First-principles data

r2SCAN gives SrCu8Au4Zn (I4/mcm) a conventional cell volume of 873.0 Å³ and a number of formula units Z of 4.
r2SCAN predicts that Ca2ZnSi3 (Fmmm, orthorhombic) has a volume of the unit cell (Z = 8) of 992.2 Å³.
SevenNet-0 (machine-learned potential) gives In3PSb2 (Imm2, orthorhombic) a cell volume V of 395.9 Å³ and a number of formula units Z of 2.
r2SCAN gives Ag5Au4Zn4 (I4/m, tetragonal) a volume of the conventional unit cell (Z = 2) of 424.3 Å³.
r2SCAN+rVV10 predicts that Rb2Sc2Te3S (R3m, rhombohedral) has a unit cell volume (hexagonal axes) of 742.6 Å³ and a number of atoms in the cell of 24.
r2SCAN gives Li2Ga2TeSe3 (C2) a cell volume V of 398.2 Å³, a number of atoms in the cell of 16 and a volume per atom of 24.89 Å³.
r2SCAN predicts that BiSI (Pnma, orthorhombic) has a cell volume V (Z = 4) of 430.8 Å³.
PBEsol gives CaMg2Zn3 (P4/mmm, tetragonal) a conventional cell volume of 114.7 Å³ and a number of formula units Z of 1.
MS-PBEl predicts that CuNi2InSb (P3m1, trigonal) has a unit cell volume (Z = 1) of 78.68 Å³.
PBEsol gives Al2InB2As5 (Cm, monoclinic) a cell volume of 391.2 Å³ and a number of formula units Z of 2.
r2SCAN predicts that AgCu3Al3 (R3m, rhombohedral) has a volume of the unit cell (hexagonal axes, 21 atoms) of 298.4 Å³.
AM05 gives Rb2N2O3SeS2 (Pm, monoclinic) a cell volume V (10 atoms) of 242.3 Å³ and a volume per atom of 24.23 Å³.